Li2AlIrO4 [P2/m]
functional: MACE-MPA-0 (machine-learned potential)
conventional cell volume (8 atoms): 72.60 Å³

Ga2Al2As3Bi [Pm]
functional: RPBE
conventional cell volume (8 atoms): 216.4 Å³
volume per atom: 27.05 Å³

zinc-blende boron phosphide [F-43m]
functional: DFT (PBEsol)
conventional cell volume: 92.38 Å³
number of atoms in the cell: 8
volume per atom: 11.55 Å³

cobalt monoboride [Cmcm]
functional: MACE-MPA-0 (machine-learned potential)
conventional cell volume: 62.97 Å³
number of atoms in the cell: 8

marcasite iron ditelluride
functional: DFT (PBEsol)
conventional cell volume: 121.9 Å³
number of atoms in the cell: 6

KZrTe2 [R3m]
functional: r2SCAN+rVV10
conventional cell volume (hexagonal axes): 372.2 Å³
number of formula units Z: 3

LiZnF3 [Pnma]
functional: DFT (PBEsol)
conventional cell volume: 205.6 Å³
number of formula units Z: 4

Ti4MnTe4 [I4/m]
functional: DFT (PBEsol)
conventional cell volume (Z = 2): 365.0 Å³

KLi2As [R-3m]
functional: r2SCAN+rVV10
conventional cell volume (hexagonal axes, 12 atoms): 278.8 Å³
volume per atom: 23.23 Å³

NiCu4Al5 [P4/mmm]
functional: r2SCAN+rVV10
conventional cell volume (Z = 1): 125.6 Å³
volume per atom: 12.56 Å³

Mn3Co [Fm-3m]
functional: MEAM (force field)
conventional cell volume (Z = 4): 189.5 Å³

GeTiO4 [P2/c]
functional: DFT (PBEsol)
conventional cell volume: 116.6 Å³
number of formula units Z: 2

Zr6Ge2N [P-31m]
functional: DFT (r2SCAN)
conventional cell volume: 184.4 Å³
number of formula units Z: 1

BaCu9Si4 [I4/mcm]
functional: DFT (r2SCAN)
conventional cell volume (56 atoms): 774.5 Å³

18R-ZnS [R3m]
functional: DFT-LDA
conventional cell volume (hexagonal axes, Z = 18): 682.0 Å³

Pd8AgZn2 [Immm]
functional: DFT (r2SCAN)
conventional cell volume: 335.3 Å³
number of formula units Z: 2

AlGaPAs [Cm]
functional: PET-OMat-S (machine-learned potential)
conventional cell volume: 355.6 Å³
number of atoms in the cell: 16

La8As3PSe4 [R-3m]
functional: r2SCAN+rVV10
conventional cell volume (hexagonal axes, Z = 3): 1370 Å³

(SOCl2)2(Cl2) [P21/c]
functional: r2SCAN+D4
conventional cell volume: 523.2 Å³
number of formula units Z: 2
volume per atom: 26.16 Å³

BiPtS3 [P3]
functional: r2SCAN+rVV10
conventional cell volume (Z = 15): 1697 Å³

Sc2CuZn [Fm-3m]
functional: DFT (r2SCAN)
conventional cell volume (Z = 4): 283.7 Å³
volume per atom: 17.73 Å³

thallium iodide [Cmcm]
functional: DFT (PBE)
conventional cell volume: 339.6 Å³
number of atoms in the cell: 8

delafossite CuNbN2
functional: DFT (r2SCAN)
conventional cell volume (hexagonal axes): 148.6 Å³
number of formula units Z: 3

In2GaP3 [P3m1]
functional: DFT (r2SCAN)
conventional cell volume: 143.5 Å³
number of formula units Z: 1

rock-salt lanthanum arsenide [Fm-3m]
functional: DFT (PBEsol)
conventional cell volume: 228.1 Å³
number of atoms in the cell: 8

In2Al2PSbAs2 [Pm]
functional: r2SCAN+SOC
conventional cell volume (8 atoms): 210.6 Å³

Hf2TaZr3N6 [R32]
functional: r2SCAN+SOC
conventional cell volume (hexagonal axes, 36 atoms): 418.1 Å³

LaEu2Pt7B2 [R-3m]
functional: DFT (r2SCAN)
conventional cell volume (hexagonal axes, 36 atoms): 618.8 Å³

Ti3GaC [Pm-3m]
functional: r2SCAN+SOC
conventional cell volume (Z = 1): 71.26 Å³

LiCoMnO4 [Imma]
functional: DFT (r2SCAN)
conventional cell volume (28 atoms): 257.6 Å³

double perovskite strontium yttrium tantalate
functional: DFT (r2SCAN)
conventional cell volume: 281.8 Å³
number of formula units Z: 2
volume per atom: 14.09 Å³

Ta4Nb [R-3m]
functional: MACE-MPA-0 (machine-learned potential)
conventional cell volume (hexagonal axes): 274.3 Å³
number of atoms in the cell: 15
volume per atom: 18.29 Å³